Cu₂GaAlO₄ (copper gallium aluminum oxide) (I4̄) by GGA-PBEsol => largest normal-mode wavenumber at the simulation cell's Brillouin-zone center 713.4 cm⁻¹
TaPbSe₂ (tantalum lead selenide) (P6̄m2) by PET-MAD-S 1.6 (machine-learned potential) => largest normal-mode wavenumber at the simulation cell's Brillouin-zone center 253.6 cm⁻¹
Mn2AgAl3 (P4/mmm) by PET-OMat-S (machine-learned potential) => largest normal-mode wavenumber at the simulation cell's Brillouin-zone center 344.4 cm⁻¹
Ca-Rh-Sn compound CaRhSn (P4/nmm) by SevenNet-l3i5 (machine-learned potential) => largest normal-mode wavenumber at the simulation cell's Brillouin-zone center 179.2 cm⁻¹
CeZrPd2Sb2 (C2/m), +3% uniaxial strain along [11-20] by GGA-PBEsol => largest normal-mode wavenumber at the simulation cell's Brillouin-zone center 190.7 cm⁻¹, largest on-site spin moment 0.718 Bohr magnetons, E(ε) − E(0) 7.393 meV per atom, uniaxial normal stress (compression negative) 3.776 GPa
Y₃Lu₃WO₁₂ (yttrium lutetium tungsten oxide) (R3) by r²SCAN => largest normal-mode wavenumber at the simulation cell's Brillouin-zone center 801.8 cm⁻¹, E_mix (ref. Y₆WO₁₂ and Lu₆WO₁₂, both R3̄) 1.866 meV per atom
ZnCdTe2 (Pmn21) by GGA-PBEsol => largest normal-mode wavenumber at the simulation cell's Brillouin-zone center 182.6 cm⁻¹, E_mix (ref. ZnTe and CdTe, both P42/mnm) 9.641 meV per atom
CsTlTcFCl₅ (P4mm) by SevenNet-l3i5 (machine-learned potential) => largest normal-mode wavenumber at the simulation cell's Brillouin-zone center 538.0 cm⁻¹, ΔE relative to the Imm2 configuration -3.062 meV per atom
Pt-Ag compound PtAg₅ (P2/m) by MACE-MPA-0 (machine-learned potential) => largest normal-mode wavenumber at the simulation cell's Brillouin-zone center 161.0 cm⁻¹
RbIBr (C2/m) by r²SCAN => largest normal-mode wavenumber at the simulation cell's Brillouin-zone center 177.0 cm⁻¹
Cd2CuInSe4 (Cm) by SG4 => largest normal-mode wavenumber at the simulation cell's Brillouin-zone center 203.6 cm⁻¹
InGa₂AlAs₄ (indium gallium aluminum arsenide) (Amm2) by HSE => largest normal-mode wavenumber at the simulation cell's Brillouin-zone center 355.6 cm⁻¹, E_mix (ref. In₃AlAs₄ and Ga₃AlAs₄, both Amm2) 16.52 meV per atom
BeHg₃Te₂S₂ (Cmm2) by r²SCAN => largest normal-mode wavenumber at the simulation cell's Brillouin-zone center 545.8 cm⁻¹
VRh3 (Pm-3m) by PET-OMAD-S (machine-learned potential) => largest normal-mode wavenumber at the simulation cell's Brillouin-zone center 284.1 cm⁻¹
Ca2WO5 (C2/m), on the lattice of Sr2WO5 by r²SCAN => largest normal-mode wavenumber at the simulation cell's Brillouin-zone center 913.6 cm⁻¹
Ag₂GaBTe₂Se₂ (C2) by r²SCAN => largest normal-mode wavenumber at the simulation cell's Brillouin-zone center 523.8 cm⁻¹, E_mix (ref. Ag₂GaBSe₄ and Ag₂GaBTe₄, both I4̄) 11.25 meV per atom
Co₂NiCuAl₂In₂ (Pmm2), (1+1) SL by SevenNet-0 (machine-learned potential) => largest normal-mode wavenumber at the simulation cell's Brillouin-zone center 293.1 cm⁻¹
UWO₄F₄, two-dimensional structure by SOGGA => largest normal-mode wavenumber at the simulation cell's Brillouin-zone center 1067 cm⁻¹
Fe-Al-V compound Fe₂AlV (Cmmm) by HSE => largest normal-mode wavenumber at the simulation cell's Brillouin-zone center 446.6 cm⁻¹
Ca₂Sn₄SeS₅ (Cmmm) by GGA-PBEsol => largest normal-mode wavenumber at the simulation cell's Brillouin-zone center 223.7 cm⁻¹
Sc₂SeO (R3̄m) by HSE => largest normal-mode wavenumber at the simulation cell's Brillouin-zone center 364.6 cm⁻¹
Mg₆STe₄Se (C2) by GGA-PBEsol => largest normal-mode wavenumber at the simulation cell's Brillouin-zone center 304.5 cm⁻¹
alpha-WO₃ (P4/nmm), biaxially strained by -1.2% in the (100) plane by r²SCAN => largest normal-mode wavenumber at the simulation cell's Brillouin-zone center 1065 cm⁻¹, E(ε) − E(0) 3.162 meV per atom, average in-plane stress (σ_xx + σ_yy)/2 (tensile > 0) -3.097 GPa
HfVSn₂O₈ (hafnium vanadium tin oxide) (Immm) by SevenNet-0 (machine-learned potential) => largest normal-mode wavenumber at the simulation cell's Brillouin-zone center 711.5 cm⁻¹, E_mix (ref. VSnO₄ and HfSnO₄, both Cmmm) 19.69 meV per atom